DFT results

## Na₂TiTeO₆ in R3̄, no. 148
HSE06+BSE results
lowest direct exciton binding energy: 0.405 eV
n at 589 nm including e–h interaction: 2.183

## UIr₂Si₂ in I4/mmm, no. 139
r²SCAN results
optical reflectivity R at 450 nm: 50 %
optical reflectivity R at 550 nm: 51 %
optical reflectivity R at 633 nm: 51 %
optical reflectivity R at 650 nm: 51 %

## Ta₄NbMo₅ in P4/mmm, no. 123
r²SCAN results
⟨q_Bader⟩(Ta): 0.56 e
⟨q_Bader⟩(Nb): 0.58 e
⟨q_Bader⟩(Mo): -0.56 e

## BaCaGa₃ in Cmcm, no. 63
r²SCAN results
average Bader volume of Ba: 28.5 Å^3
average Bader volume of Ca: 17.5 Å^3
average Bader volume of Ga: 31.5 Å^3

## Sr15LaBi12Br4 in I4/mmm
r²SCAN+rVV10 results
remark: the magnetic order is undecided
magnetic moment: 0.00 Bohr magnetons per atom

## Zn₀.₈₇₅Mg₀.₁₂₅S₀.₄₃₇₅Se₀.₁₈₇₅Te₀.₃₇₅–Zn₀.₉₃₇₅Mg₀.₀₆₂₅S₀.₅₆₂₅Te₀.₄₃₇₅ heterointerface grown on ZnSe(001)
HSE06+SOC results
CBO (Zn₀.₉₃₇₅Mg₀.₀₆₂₅S₀.₅₆₂₅Te₀.₄₃₇₅ relative to Zn₀.₈₇₅Mg₀.₁₂₅S₀.₄₃₇₅Se₀.₁₈₇₅Te₀.₃₇₅): 0.077 eV
VBO (Zn₀.₈₇₅Mg₀.₁₂₅S₀.₄₃₇₅Se₀.₁₈₇₅Te₀.₃₇₅ relative to Zn₀.₉₃₇₅Mg₀.₀₆₂₅S₀.₅₆₂₅Te₀.₄₃₇₅): -0.043 eV
calculated band gap of Zn₀.₈₇₅Mg₀.₁₂₅S₀.₄₃₇₅Se₀.₁₈₇₅Te₀.₃₇₅: 2.112 eV
calculated band gap of Zn₀.₉₃₇₅Mg₀.₀₆₂₅S₀.₅₆₂₅Te₀.₄₃₇₅: 2.146 eV

## Hf₃TiAl₃ in P6mm, no. 183
r²SCAN results
shear modulus: 97 GPa
Young's modulus: 231 GPa

## Y₃Pd₂ in R3̄, no. 148
r²SCAN results
elastic constant C15: -1.1 GPa

## CdGeTeO₆ in P3̄1m, no. 162
r²SCAN results
electronic DOS in a window of about ±0.4 eV centered on the Fermi energy: 0.561 states/eV per atom
energy relative to the P312 ordering: 232.6 meV per atom

## Bi2Se2S in R3m
r²SCAN+SOC results
remark: The undoped crystal's own electrons and holes change the coefficient by 10 μV/K or more up to 10¹⁸ per cm³ at 300 K, up to 10¹⁹ at 600 K and up to 10²⁰ at 900 K, and the second set's often at heavier doping and lower temperature too. Those values, of which some even have their sign reversed, hang on the gap, and on giving electrons and holes the same relaxation time. r2SCAN usually makes a gap too narrow. HSE06 gives these bands a gap of 0.38 eV
intrinsic S at 300 K: -182 uV/K
intrinsic S at 600 K: -103 uV/K

## ZrCd in P4/nmm, no. 129, (110) slab, 4.3 Å thick
r²SCAN+rVV10 results
calculated Eg: 0.00 eV

## Cu₁₄AuAl in Amm2, no. 38
r²SCAN results
orbital-resolved DOS at EF for Cu 3d (eV⁻¹ per Cu atom): 0.096
orbital-resolved DOS at EF for Au 5d (eV⁻¹ per Au atom): 0.091
orbital-resolved DOS at EF for Al 3p (eV⁻¹ per Al atom): 0.49

## SrGdO(BO3) in Pnma
r²SCAN shifted to the HSE06 gap results
long-wavelength limit of the optical refractive index n∞: 1.77
ε∞: 3.12
refractive index n (λ = 589 nm): 1.79
Δn(λ → ∞): 0.022
birefringence value (Δn) at λ = 589 nm: 0.022
νd: 54

## LaZn₂In in Pmma, no. 51, (001) slab, 15.3 Å thick
GGA-PBEsol results
surface energy γ: 0.72 J m⁻²

## orthorhombic MgSiN₂
r²SCAN shifted to the HSE06 gap results
n (E ∥ a, λ = 589 nm): 2.00
refractive index n along [010] at λ = 589 nm: 1.99
index of refraction for c-polarized light (589 nm): 2.01

## Ba₂MgGa₄Sn₃ in P4̄m2, no. 115
r²SCAN results
ħω_p (intraband, unscreened): 4.14 eV
unscreened plasma energy (minimum over polarisation directions): 1.18 eV
lowest plasmon energy ħω_pl: 11.58 eV
−ε′/ε″ (633 nm): 0.01
fraction of incident sunlight absorbed by an opaque specimen: 39 %
fraction of daylight transmitted by a 10-nm-thick film: 19 %

## Sr₄ZnAu in P4/mmm, no. 123
r²SCAN results
ΔHf: -0.26 eV atom⁻¹

## Ag₃Ni₂F₇ in I4/mmm, no. 139
HSE results
max. abs. magnetic moment per Ni atom (within atomic spheres): 1.74 μB

## Sr₂TiMoO₆ in P2₁/c, no. 14
r²SCAN+U results
Curie–Weiss θ: -64 K

## TmCu₃S₃ in R3̄, no. 148
r²SCAN results
ΔHf: -1.02 eV atom⁻¹

## Hf₂Pd₂InBi in I4̄2d, no. 122, n-type carriers
HSE06+SOC results
Seebeck coefficient at 300 K and a carrier concentration of 1e+18 cm⁻³: -505 uV/K
Seebeck coefficient at 300 K and a carrier concentration of 1e+19 cm⁻³: -313 uV/K
Seebeck coefficient at 300 K and a carrier concentration of 1e+20 cm⁻³: -147 uV/K
Seebeck coefficient at 300 K and a carrier concentration of 1e+21 cm⁻³: -36 uV/K

## BiInIrO6 in P-31c
r²SCAN results
shear modulus: 55.5 GPa
Young's modulus: 144 GPa
ν: 0.30
ρ: 8.43 g cm⁻³
modulus of hydrostatic compression: 110 GPa
universal anisotropy index (5G_V/GR + KV/KR − 6): 0.84

## RbCuHfSe₃ in P2₁/m, no. 11
r²SCAN+rVV10 shifted to the HSE06 gap results
long-wavelength limit of the optical refractive index n∞: 2.61
ε∞: 6.80
refractive index n (λ = 589 nm): 2.96
Δn(λ → ∞): 0.323
birefringence value (Δn) at λ = 589 nm: 0.572
direct-transition absorption onset at α = 1 × 10⁴ cm⁻¹: 1.90 eV

## AgCl in P42/mnm, (110) surface, 12.5 Å film
GGA-PBEsol results
remark: doubtful: the cells may differ in a second way, such as a distortion that only some of them made, so their differences needn't come from the stated change
CBM depth below vacuum: 4.82 eV
lab value: AgCl (Fm-3m): surface electron affinity 3 eV